Computed values

r²SCAN gives V2Zn (Fmmm, no. 69) a magnetic moment of 0.00 μB per atom.
r²SCAN predicts that Co2NiIrAl4 (R-3m, no. 166) has a magnetic moment of 0.00 μB per atom.
r2SCAN+rVV10 predicts that LaWB4 (Cmmm) has a magnetic moment of 0.00 μB per atom.
r2SCAN+rVV10 gives K2UAsS5 (Cmc21, no. 36) a magnetic moment of 0.00 μB per atom.
GGA-PBEsol predicts that VRuAs (P-62m, no. 189) has a magnetic moment of 0.00 μB per atom.
r²SCAN gives CaRu2Se5 (Pca21, no. 29) a magnetic moment of 0.00 μB per atom.
r2SCAN+U+rVV10 gives Fr2WBr6 (Fm-3m, no. 225) a magnetic moment of 0.00 μB per atom.
HSE gives MoPt3S8 (C2/m, no. 12) (remark: not the ground state) a magnetic moment of 0.17 μB per atom.
r²SCAN gives V2GaN (P63/mmc, no. 194) a magnetic moment of 0.00 μB per atom.
r2SCAN+U predicts that Ce(HCO2)3 (cerium formate) (R3m, no. 160) has a magnetic moment of 0.08 μB per atom.
GGA-PBEsol gives YV2O6 (P-31m, no. 162) a magnetic moment of 0.11 μB per atom.
r²SCAN gives V3P2 (P4/m, no. 83) a magnetic moment of 0.19 μB per atom.
r²SCAN predicts that Co2Pd3 (R-3m, no. 166) has a magnetic moment of 0.96 μB per atom.
GGA-PBEsol gives LiCeCu2P2 (P-3m1) a magnetic moment of 0.12 μB per atom.
r2SCAN+rVV10 predicts that RbAuTe (P63/mmc, no. 194) has a magnetic moment of 0.00 μB per atom.
r²SCAN predicts that KNa2IrO4 (I-4) has a magnetic moment of 0.25 μB per atom.
r2SCAN+rVV10 gives Na6MnTe4 (P63mc) a magnetic moment of 0.00 μB per atom.
r²SCAN gives filled skutterudite LaFe4As12 a magnetic moment of 0.06 μB per atom. When it is measured, the saturation moment per atom is 0.0071 μB (filled skutterudite, polycrystal).
r2SCAN+D3(BJ) predicts that HfVPt2S8 (P2/m, no. 10) has a magnetic moment of 0.09 μB per atom.
r2SCAN+rVV10 gives ordered Ge0.5Si0.5Se2 (C2/m, no. 12) a magnetic moment of 0.00 μB per atom.
r²SCAN gives Gd4B2N5 (C2/m, no. 12) a magnetic moment of 0.00 μB per atom.
r2SCAN+U predicts that UPu6O12 (R-3, no. 148) has a magnetic moment of 1.58 μB per atom.
r²SCAN gives anti-CdCl2-type cesium oxide a magnetic moment of 0.00 μB per atom.
r²SCAN gives Na2EuGeS4 (I-42m) (remark: the magnetic order is undecided) a magnetic moment of 0.88 μB per atom.